We ran vdW-DF-cx on In3Cu5O4 in C2/m and found that its volume of the conventional unit cell (24 atoms) is 376.8 Å³ and its volume per atom is 15.70 Å³.
We ran rSCAN on Ba₂AlBiO₆ in Fm3̄m and found that its volume of the conventional unit cell is 536.7 Å³, its number of atoms in the cell is 40 and its volume per atom is 13.42 Å³.
We ran PET-MAD-S 1.6 (machine-learned potential) on Ba4Sr4SiGe3 in P-43m and found that its unit-cell volume is 477.5 Å³ and its number of atoms in the cell is 12.
When MoW₂Ni₃P₃ in Amm2 is calculated with BEEF-vdW, the volume of the unit cell is 223.8 Å³, the number of atoms in the cell is 18 and the volume per atom is 12.43 Å³.
We ran EAM (force field) on FePd3 in I4/mmm and found that its volume of the unit cell (Z = 2) is 112.1 Å³.
When Y₂Al₃BN₆ in P3m1 is calculated with PBE, the unit cell volume is 147.7 Å³, the number of atoms in the cell is 12 and the volume per atom is 12.31 Å³.
When MoNb₂C in Cmcm is calculated with SG4, the volume of the conventional unit cell is 219.5 Å³ and the number of formula units Z is 4.
When BaSr₃Mg₄Bi₄S₂ in Amm2 is calculated with r2SCAN, the volume of the conventional unit cell is 839.5 Å³ and the number of formula units Z is 2.
When La₂ScTiO₆ in P4/mmm is calculated with MACE-MPA-0 (machine-learned potential), the conventional cell volume (Z = 1) is 128.7 Å³ and the volume per atom is 12.87 Å³.
We ran r2SCAN+rVV10 on Zn₃Sn₂Te₅ in Cm and found that its conventional cell volume (Z = 2) is 605.8 Å³ and its volume per atom is 30.29 Å³.
We ran BEEF-vdW on YCuSi in P4/nmm and found that its unit cell volume (Z = 2) is 111.1 Å³ and its volume per atom is 18.52 Å³.
We ran HSE06 on Zn₂GeS₄ in I4̄ and found that its cell volume (14 atoms) is 294.4 Å³ and its volume per atom is 21.03 Å³.
We ran PBEsol on Li₃Pd₄Pb in P4/mmm and found that its unit-cell volume is 115.1 Å³ and its number of atoms in the cell is 8.
We ran rev-vdW-DF2 on TiReS₄ in P6̄m2 and found that its unit cell volume is 109.6 Å³, its number of atoms in the cell is 6 and its volume per atom is 18.27 Å³.
We ran r2SCANh on Ag₂InGaSSe₃ in P1 and found that its cell volume (8 atoms) is 203.3 Å³ and its volume per atom is 25.42 Å³.
We ran optB88-vdW on cubic tantalum(IV) carbide and found that its unit cell volume is 88.93 Å³ and its number of formula units Z is 4.
When LaGe2TaO6 in C2/m is calculated with PBEsol, the unit cell volume is 294.4 Å³, the number of atoms in the cell is 20 and the volume per atom is 14.72 Å³.
When NaYIn₂Br₆ in R3 is calculated with HSE06, the unit cell volume (hexagonal axes) is 1069 Å³ and the number of formula units Z is 3.
When In₃TeSeS in Cm is calculated with SevenNet-0+D3(BJ) (machine-learned potential), the cell volume V is 726.3 Å³ and the number of formula units Z is 4.
When BeSi4O9 in C2 is calculated with HSEsol, the volume of the unit cell (Z = 4) is 656.9 Å³.
When δ′-LiAl₃ in Pm3̄m is calculated with vdW-DF3-opt2, the unit cell volume (Z = 1) is 64.68 Å³.
When RhPdB in C2/m is calculated with r2SCAN, the volume of the unit cell (12 atoms) is 140.6 Å³.
When C13H11IN2O4S in P-1 is calculated with r2SCAN+rVV10, the unit cell volume (64 atoms) is 691.8 Å³.
When CrRhPd₆ in P4/mmm is calculated with PET-OMat-S (machine-learned potential) (remark: not the ground state), the cell volume V (Z = 1) is 118.6 Å³ and the volume per atom is 14.83 Å³.
We ran r2SCAN+rVV10 on SiHSF in Pm and found that its conventional cell volume is 67.48 Å³ and its number of formula units Z is 1.
We ran PET-OMat-S (machine-learned potential) on In₃GaP₄ in P4̄m2 and found that its conventional cell volume (8 atoms) is 199.8 Å³ and its volume per atom is 24.97 Å³.
We ran PBEsol on MgHgCd2Te4 in I-4 and found that its volume of the conventional unit cell is 544.6 Å³, its number of atoms in the cell is 16 and its volume per atom is 34.03 Å³.
We ran PBE on BaLu2NiO5 in Immm and found that its unit-cell volume is 241.4 Å³, its number of atoms in the cell is 18 and its volume per atom is 13.41 Å³.
When Ba2SiSb6 in C2/m is calculated with r2SCAN, the unit cell volume is 1279 Å³ and the number of formula units Z is 4.
When La₄Ir₂Zn in Cm is calculated with r2SCAN, the cell volume V is 806.7 Å³ and the number of formula units Z is 4.
We ran r2SCAN on Sr₂CuBeSi₂ in P6̄m2 and found that its cell volume is 132.9 Å³ and its number of formula units Z is 1.
We ran r2SCAN+rVV10 on RbKRuCl₆ in P312 and found that its unit-cell volume (Z = 1) is 286.5 Å³.